DD-RSH-CAM gives tetragonal MgAl2GeN4 [#121] a calculated widest gap near the Fermi level of 5.511 eV and a calculated gap between filled and empty levels of 5.511 eV.
r²SCAN+rVV10 gives triclinic C11H16Cu3N6OS3 [#2] a gap slope with pressure of 154 meV/GPa, a calculated gap slope with log volume of -2.22 eV, a calculated least direct gap slope with log volume of -2.24 eV and a hydrostatic bulk modulus of 14.4 GPa.
HSE06 hybrid DFT predicts that the orthorhombic Cs2Al2As2O7(110) surface [#44] (top layer half a layer of CsO2, then As, from the bulk band edges) has a surface ionization energy of 6.50 eV.
r2SCAN meta-GGA gives trigonal Ca3Cu2Zn2As4 [#164] a mean electron mass of 0.20 electron masses.
SG4 gives cubic Na3SeO4H [#215] (remark: without LO-TO splitting) a top optical phonon of 811 cm⁻¹.
r2SCAN meta-GGA gives rhombohedral Ca2Pd3In [#166] an elastic constant (C11) of 139 GPa, an elastic constant (C12) of 48.7 GPa, an elastic constant (C13) of 64.9 GPa, an elastic constant (C33) of 165 GPa, an elastic constant (C44) of 26.0 GPa and an elastic constant (C14) of 10.6 GPa.
HSE06 hybrid DFT gives rhombohedral In4Ga3P3As4 [#160] (ε_[0001] = +1.5%, uniaxial) a volume of 25.1 Å³ per atom.
r²SCAN+U gives Ca5Mn4O9 [Cm] an elastic constant (C46) of 10.9 GPa.
HSEsol predicts that monoclinic Li3AgH4Se4 [#3] has a hole mass (harmonic mean over directions) of 0.697 m_e.
r2SCAN meta-GGA gives non-crystalline Fe60Co24P16 (at.%) (remark: a learned potential made the glass; this method failed its lab check) a vibrational thermal conductivity at 300 K of 0.88 W/(m K).
r²SCAN with HSE06 band edges gives substitutional N on the O site in orthorhombic lanthanum orthotantalate (under growth conditions most conducive to the defect, on the 4a site at (0, 0.47, 0.39)) (remark: The perfect crystal gains by a distortion that a defect or a carrier set off in another calculation, so it is probably unstable at 0 K, and these numbers are for the undistorted form) a formation energy with Fermi level at valence band top (charge +3) of -3.72 eV, a formation energy with Fermi level at valence band top (charge +2) of -2.49 eV, a formation energy with Fermi level at valence band top (charge 0) of 2.29 eV and a formation energy with Fermi level at valence band top (charge -1) of 4.07 eV.
r2SCAN meta-GGA gives Co3Ir [Cmmm] (remark: metallic, and in good metals electrons carry most of the heat) a bulk over shear modulus of 1.92, a longitudinal sound speed of 5.34 km/s, a transverse sound speed of 2.96 km/s, a mean sound speed of 3.30 km/s, a Debye temperature of 428 K and a minimum lattice thermal conductivity of 1.2 W/(m K).
r2SCAN meta-GGA predicts that SrYAgTe3 [Cmcm] (on the lattice of BaYAgTe3) has a static permittivity of 19.7.
Experimentally, SrC2 (I4/mmm) has a density of 3.19 g/cm³ (pycnometry). r²SCAN+rVV10 predicts that orthorhombic SrC2 (strontium acetylide) [#64] has a density of 3.29 g/cm³ and a cohesive energy of 5.93 eV/atom.
rVV10 gives a sheet of GeTiTe3 [R-3] (1 layer) a cleavage energy of 0.41 J/m².
r2SCAN meta-GGA gives rhombohedral Na3RhPu3S8 [#166] a mean Bader charge (Na) of 0.86 e, a mean Bader charge (Rh) of 0.65 e, a mean Bader charge (Pu) of 1.86 e and a mean Bader charge (S) of -1.10 e.
r2SCAN meta-GGA predicts that orthorhombic ZrVMo14 [#65] has a plasma frequency of 6.90 eV, a rms Fermi velocity of 7.49 ×10⁵ m/s, a resistivity times mean free path of 8.33 ×10⁻¹⁶ Ω m², a lowest plasma frequency of 6.32 eV, a highest plasma frequency of 7.23 eV and a resistivity times mean free path along best axis of 7.64 ×10⁻¹⁶ Ω m².
r²SCAN shifted to the HSE06 gap predicts that orthorhombic SrCrPa2O8 [#65] has a calculated onset above band gap of 0.48 eV, an onset of direct absorption at 10 per μm of 2.86 eV, a direct absorption at 589 nm of 0.00 per μm and an efficiency of an ideal solar cell 0.5 μm thick by direct absorption of 7.9 %.
In experiments on ZrO2 (phase not stated), the refractive index is 2.05 (at 525 nm, approximate, for 500-550 nm) and the size of the birefringence is 0.07. In experiments on ZrO2 (tetragonal, P42/nmc), the electronic permittivity is 4.9 (average over directions). r²SCAN shifted to the HSE06 gap gives orthorhombic-I ZrO2 [Pbca] a refractive index at long wavelengths of 2.15, an electronic permittivity of 4.64, a refractive index at 589 nm of 2.20, a birefringence at long wavelengths of 0.059, a birefringence at 589 nm of 0.064 and a Abbe number of 40.
r2SCAN meta-GGA predicts that Ca3SnO4 [P21/m] has a volume of 14.7 Å³ per atom.
r²SCAN+U gives monoclinic Fe(PO4)F [#15] (temp. 600 K) a median speed (heat carriers along the best direction) of 2.7 km/s and a median lifetime (heat carriers along the best direction) of 1.9 ps.
r2SCAN meta-GGA predicts that crystalline Rh3Ta on amorphous Al2O3, with 7 interfacial O atoms per nm² (remark: a learned potential made the glass) has a work function of the parted electrode of 5.794 eV and a unrelaxed work of separation of 2.577 J/m².
r2SCAN meta-GGA gives orthorhombic CuTi6N4 [#63] a states at the Fermi level per eV per atom of its element (Cu 3d) of 0.15, a states at the Fermi level per eV per atom of its element (Ti 3d) of 0.69 and a states at the Fermi level per eV per atom of its element (N 2p) of 0.066.
r2SCAN meta-GGA predicts that hexagonal SrAuIn [#189] has an energy of formation of -0.72 eV per atom.